First-principles data

Compound & Symmetry & Case & Functional & Remark & Formation energy [eV per atom] & measured \\
\hline
LiOH·3H₂O & Cm & - & r²SCAN+rVV10 & - & -1.2 & - \\
MoZr & Pm3̄m & - & PET-OMat-S (machine-learned potential) & - & 0.1 & - \\
PbIn₃ & R3̄m & - & r2SCAN & - & 0.0 & - \\
MnGeAs₂ & I4̄2d & - & r2SCAN & - & -0.2 & - \\
MnVO3 & P-1 & - & r²SCAN+U+rVV10 & - & -2.3 & - \\
CaICl & P4/nmm & - & r2SCAN & - & -2.2 & - \\
TiH & I-4m2 & - & PBEsol & - & -0.4 & - \\
NaLuTi2O6 & R3 & - & HSE06 & - & -3.2 & - \\
EuCo2P2 & I4/mmm & - & r2SCAN & - & -0.9 & - \\
Rh₄Mn₃Sb₃ & P3̄m1 & - & r²SCAN+rVV10 & - & -0.5 & - \\
Bi₂YO₄Cl & P4/mmm & - & r²SCAN+rVV10 & - & -2.3 & - \\
B₂O₃ & C2 & without spin polarization & PBE & - & -2.4 & B2O3 (hexagonal, P3121): formation enthalpy = -1273.5 kJ/mol (298 K) \\
HfRb₂P₂ & Ibam & - & r2SCAN & - & -0.9 & - \\
Ta₂CaNa₂O₇ & I4/mmm & - & HSE06 & - & -2.8 & - \\
Ni₂BaGe₂ & I4/mmm & - & r2SCAN & - & -0.5 & - \\
Sn₄Ir₃Ca & P4/mmm & without spin polarization & r2SCAN & - & -0.4 & - \\
CuNiCoMo & I4̄m2 & - & revPBE & doubtful: it includes the strain energy of another functional's geometry & 0.2 & - \\
AlHf₃C₂ MAX phase & P6₃/mmc & - & r2SCAN & - & -0.9 & - \\
T′-CuNd₂O₄ & - & - & PBE & - & -2.5 & - \\
BeThLaSi₃ & Imm2 & - & r²SCAN+rVV10 & - & -0.7 & - \\
Ga₃S₄ & Pnnm & - & r2SCAN & - & -0.8 & - \\
W₂CaSrO₈ & I4̄ & - & PBE & - & -2.6 & - \\
TlI-type AgCl & - & - & r2SCAN & - & -0.6 & AgCl (Fm-3m): formation enthalpy = -127 kJ/mol (298.15 K) \\
Cs2PdBr4 & P4/mmm & - & HSEsol & - & -1.4 & - \\
Bi3Se2S2Cl & C2/m & - & r²SCAN+D4 & - & -0.6 & - \\
Ba2BiScO6 & R-3 & - & PBE & - & -2.4 & - \\
CdBaSbH & Pmn2₁ & - & r2SCAN & - & -0.7 & - \\
Pb₂K₂Si₂O₇ & P3̄ & - & PBE & - & -2.1 & - \\
Rb2BeS2 & Ibam & - & r²SCAN+rVV10 & - & -1.3 & - \\
Ag₂Mg & Cmcm & - & r2SCAN & - & -0.1 & - \\
Fe₃CoSe₄ & P4̄2m & - & r2SCAN & - & -0.4 & - \\
LaMnNi4 & Cmmm & - & r2SCAN & - & -0.3 & LaMnNi4 (P6/mmm): formation enthalpy = -133.9 kJ/mol, or -0.2313 eV/atom (298 K) \\